LiMgP in R$\bar{3}$m | PBEsol on HSE06 bands+SOC (remark: doubtful) | hole mobility μ$_{h}$ at 300 K (averaged over directions): 45.47 cm² V⁻¹ s⁻¹ | hole drift mobility μ$_{p}$ (⊥ c, T = 300 K): 22.41 cm² V⁻¹ s⁻¹